We ran r2SCAN on rhombohedral ordered Ba1.5Sr0.5YSbO6 in R3 and found that its electron density of states mass is 0.44 m_e, its effective density of conduction states at 300 K is 7.4e+18 per cm³, its distance to the next conduction band is 0.89 eV, its hole mass is 2.6 m_e, its hole density of states mass is 9.7 m_e and its effective density of valence states at 300 K is 7.6e+20 per cm³.

When the point defect H_i⁰ in hexagonal ScOsGe in P-62m (27 atoms/cell) is calculated with r2SCAN, the density of states within about 0.4 eV of the Fermi level is 0.269 states/eV per atom.

When hexagonal SrAg6Ga4 in P-6m2 is calculated with r2SCAN, the shear modulus is 22.6 GPa, the Young's modulus is 61.7 GPa, the Poisson ratio is 0.37, the density is 8.00 g/cm³, the hydrostatic bulk modulus is 77.1 GPa and the universal anisotropy index is 0.35.

We ran r2SCAN+U+rVV10 shifted to the HSE06 gap on CsYVBr6 in P312 and found that its onset of direct absorption at 1 per μm is 4.18 eV, its calculated onset above band gap is 0.17 eV, its onset of direct absorption at 10 per μm is 5.91 eV, its direct absorption at 589 nm is 0.00 per μm and its efficiency of an ideal solar cell 0.5 μm thick by direct absorption is 0.0 %.

When MnPtNi2 in P4/mmm is calculated with PBEsol+DMFT, the largest lasting moment of a d shell in the paramagnet is 3.573 μB and the largest instantaneous moment of a d shell is 3.734 μB.

We ran r2SCAN+rVV10 on monoclinic CsCd3Br7 in C2/m and found that its mean electron effective mass is 0.34 electron masses.

We ran r2SCAN on monoclinic BaAu4Al in C2/m and found that its field gradient Vzz (Ba) is -4.93 ×10²¹ V/m², its field gradient's asymmetry (Ba) is 0.26, its quadrupole coupling size (Ba) is 28.2 MHz, its highest NQR line (Ba) is 14.2 MHz, its field gradient Vzz (Al) is -1.52 ×10²¹ V/m² and its field gradient's asymmetry (Al) is 0.71.

When p-type carriers in cubic double perovskite Pb2MgWO6 is calculated with r2SCAN+SOC, the Seebeck coefficient at 600 K (doping 1e+18 per cm³) is 629 μV/K, the Seebeck coefficient at 600 K (doping 1e+19 per cm³) is 432 μV/K, the Seebeck coefficient at 600 K (doping 1e+20 per cm³) is 247 μV/K and the Seebeck coefficient at 600 K (doping 1e+21 per cm³) is 138 μV/K.

We ran r2SCAN on trigonal Ti6O in P-31m and found that its resistivity rise at 300 K is 0.38 % per K, its resistivity at 77 K is 8.2 μΩ cm, its resistivity of 8nm wire along best of three axes at 300 K is 50 μΩ cm, its current weighted mean free path at 300 K is 3.0 nm, its Drude lifetime at 300 K is 11 fs and its electronic thermal conductivity by Wiedemann Franz at 300 K is 11 W/(m K).

When a (11-20)-oriented slab of RuAgCu2 (roughly 8 Å in thickness, outermost Ag sites occupied by Mg) is calculated with LDA (remark: doubtful), the work function is 3.8 eV.

When the point defect Al_Ge in monoclinic ordered WGe0.5Si1.5 in P21/m (substitution level 1/4) is calculated with PET-OMat-S (machine-learned potential), the substitution energy is -0.6 eV.

When trigonal AgMnTeO6 in P-31c is calculated with r2SCAN, the net magnetic moment is 0.2 μB per atom.

When Ag8GeS6 in Pna21 is calculated with r2SCAN, the energy above hull is 0.0 meV/atom, the cohesive energy is 3.20 eV/atom and the density is 6.20 g/cm³. As measured, it has a density of 6.235 g/cm³ (argyrodite, natural mineral, Colquechaca, 0.10% Sn).

When the point defect Al_Zr in m-ZrO2 is calculated with HSE06 (remark: the host may rearrange around Al_Zr(+1); shallow levels aren't counted), the highest stable charge is 1 e.

When CsAuSiH6 in P1 is calculated with r2SCAN, the hole mass (at 14° from the normal to the ab plane) is 4.3 m_e, the hole mass (at 22° from [1−10]) is 8.0 m_e and the hole mass (at 20° from [110]) is 24 m_e.

We ran r2SCAN on rhombohedral Ba6PdAu in R-3 and found that its plasma frequency is 1.79 eV, its rms Fermi velocity is 2.96 ×10⁵ m/s, its resistivity times mean free path is 48.2 ×10⁻¹⁶ Ω m², its lowest plasma frequency is 1.56 eV, its highest plasma frequency is 2.19 eV and its resistivity times mean free path along best axis is 33.3 ×10⁻¹⁶ Ω m².

We ran r2SCAN on orthorhombic LaRhSi2 in Pnma and found that its calculated band gap is 0.0 eV. In experiments on LaRhSi2 (oC16 (CeNiSi2 type), Cmcm), the band gap is 0 eV (a metal, no gap).

When rhombohedral Na2TaBiO6 in R3 is calculated with PBEsol, the lowest optical phonon at the zone centre (negative if imaginary) is 40.18 cm⁻¹, the mean electronic relative permittivity is 5.954, the long-wavelength refractive index (mean over directions) is 2.440 and the birefringence (extraordinary less ordinary index) is 0.046.

We ran r2SCAN on tetragonal PdPt2Cu3 in P4/mmm and found that its calculated band gap with spin-orbit coupling is 0.00 eV.

We ran r2SCAN on cubic Sr2Ta2O7 in Fd-3m and found that its gap slope with pressure is 3.1 meV/GPa, its calculated gap slope with log volume is -0.52 eV, its calculated least direct gap slope with log volume is -0.52 eV and its hydrostatic bulk modulus is 168 GPa.

When monoclinic Cu(HSeO3)2·2H2O in P21/c is calculated with r2SCAN+U+rVV10, the energy above hull is 0.0 meV/atom and the density is 3.47 g/cm³.

We ran TASK on the (100) face of tetragonal ordered Ga0.2Al0.8N in I-4 (10.4 Å thick) and found that its calculated band gap is 1.8 eV.

When triclinic C6H11ClNO2Rh in P-1 is calculated with r2SCAN+SOC, the valence spin splitting is 0.00 meV, the valence spin splitting coefficient α is 0.00 eV Å, the conduction spin splitting is 0.00 meV and the conduction spin splitting coefficient α is 0.00 eV Å.

When orthorhombic Sr2YAlTe5 in Cmc21 is calculated with r2SCAN+rVV10, the hole mass (along b) is 0.38 m_e, the hole mass (along a) is 1.4 m_e and the hole mass (along c) is 1.8 m_e.

We ran r2SCAN on Mg3PdPt in Cmcm and found that its permittivity at 633 nm (ε1) is -12 and its permittivity at 633 nm (ε2) is 9.5.

We ran PBEsol on the (11-20) face of hexagonal InSn3 in P-6m2 (9.9 Å thick) and found that its mean distance to the nearest neighbour is 3.100 Å, its distance between the film's outermost nuclei is 7.913 Å and its shortest distance between two atoms is 3.054 Å.

When orthorhombic Mg2(CH2O2N)(BO3) in Ama2 is calculated with r2SCAN+rVV10, the density is 1.77 g/cm³, the energy above competing phases is 78 meV/atom and the cohesive energy is 5.37 eV/atom.

We ran r2SCAN+rVV10 on cubic Rb3NbPo4 in I-43m and found that its formation energy is -0.7 eV per atom.

We ran PBEsol, with independent particles on tetragonal Pr5GeSi2 in I4/mcm (gap: HSE06, wavelength: 365, period: 100, width: 30, height: 150) and found that its film's refractive index n at 365 nm is 2.59 and its film's extinction coefficient k at 365 nm is 2.58.

We ran r2SCAN with HSE06's shift on amorphous Ti79Ba21 oxide (remark: a learned potential made the glass) and found that its calculated Tauc gap is 4.255 eV and its refractive index at 633 nm is 2.198.

We ran r2SCAN+D3(BJ) on monoclinic Zr2TiPtSe8 in P2/m (under 2 GPa pressure) and found that its volume is 22 Å³ per atom.

When tetragonal Zr2FeIr in P4/mmm is calculated with r2SCAN, the plasma frequency is 4.48 eV, the rms Fermi velocity is 5.01 ×10⁵ m/s, the resistivity times mean free path is 13.1 ×10⁻¹⁶ Ω m², the lowest plasma frequency is 4.16 eV, the highest plasma frequency is 4.63 eV and the resistivity times mean free path along best axis is 11.9 ×10⁻¹⁶ Ω m².